Computed values

SrTl(100) (Pm-3m)/AlN(10-10) (P63mc) contact by r²SCAN+rVV10 with HSE06 band edges (remark: this method failed a lab check: a barrier's change between two metals on one substrate) -> n-type Schottky barrier height 2.95 eV, p-type Schottky barrier height 2.70 eV
calcium uranium nitride Ca5UN5 [C2/m], (2 0 -1) surface by r²SCAN+rVV10 (remark: may be polar) -> surface energy per unit area 1.07 J m⁻²
GaAsP (P fraction 0.6875)/GaAs heterojunction on a (001) GaAs substrate by HSE06 with spin–orbit coupling -> conduction-band offset (second layer minus the first layer) -0.175 eV, valence-band offset (first layer minus the second layer) -0.178 eV, calculated energy gap of the first layer 1.656 eV, calculated energy gap of the second layer 1.304 eV
SnGe2Si7 [R3m] by PBEsol -> frequency of the lowest Γ-point optical mode (negative values denote imaginary frequencies) 50.25 cm^-1, orientation-averaged phonon thermal conductivity at 300 K 29.89 W m-1 K-1, κ_lat ⊥ c at 300 K 38.25 W m-1 K-1, κL along the c axis at 300 K 13.19 W m-1 K-1, directionally averaged lattice thermal conductivity at 300 K without isotope scattering 33.36 W m-1 K-1
Pb3TeSe8 [R-3m] by rVV10 -> frequency of the lowest Γ-point optical mode (negative values denote imaginary frequencies) 27.22 cm^-1
Ag2Cr2SiS6 [C2/m], (010) surface, 15.4 Å film by HSE06 (remark: not the ground state) -> surface ionization energy 5.90 eV
2H-MoS2, Cl–C defect pair (Cl_S–C_S) by r²SCAN -> minimum computed energy of the pair at 4.44 Å relative to the pair at its shortest separation (total charge -1) 0.32 eV, minimum computed energy of the pair at 4.77 Å relative to the pair at its shortest separation (total charge -1) 0.91 eV
Na3Sr2PaS6 [C2/m] by r²SCAN+rVV10 -> energy offset between the first and second valence bands 0.16 eV
RbLiZnH4 [P21/m] by r²SCAN -> magnitude of e²qQ/h at the Li site 0.052 MHz, highest-frequency Li NQR line 0.030 MHz, zinc electric field gradient (Vzz) -3.10 ×10²¹ V/m², ηQ(Zn) 0.98, magnitude of e²qQ/h at the Zn site 9.15 MHz, highest-frequency Zn NQR line 2.43 MHz
LaAs2P [Pm] by r²SCAN -> mean on-site interatomic force constant (IFC) for La 123 N/m, mean on-site interatomic force constant (IFC) for As 108 N/m, mean on-site interatomic force constant (IFC) for P 127 N/m
titanium rhodium palladium germanide TiRhPdGe [I-4m2] by r²SCAN -> resistivity–mean free path product along the worst axis 20.9 ×10⁻¹⁶ Ω m²
Fe5PtPdNi intermetallic [Pmm2], neutral Pd vacancy defect (Vac_Pd), 32-atom simulation cell by PBEsol -> DOS within ~0.4 eV of EF 1.016 states/eV per atom, DOS spin polarization near EF -42.84 %, total spin magnetic moment of the cell 58.95 μ_B, largest local spin magnetic moment μ_spin 2.803 μ_B
Pm-3m YMg(111) on P6/mmm SrPd5(0001) by r²SCAN+rVV10 -> work of separation (WoS) 5.22 J m⁻², closest atomic contact across the interface 2.66 Å, contact potential difference -2.30 eV
WAl12 [Im-3], Sb substituting for W, 1 in 4 by HSE06 (remark: doubtful) -> substitution energy E_sub 3.38 eV
TmAu3 [Pmmn] by PBEsol -> E_f -0.75 eV/atom
C(0001) (P63/mmc) with a MoP(10-11) (P-6m2) overlayer by r²SCAN+rVV10 -> work of separation (WoS) 0.50 J m⁻², closest atomic contact across the interface 3.22 Å, contact potential difference -0.02 eV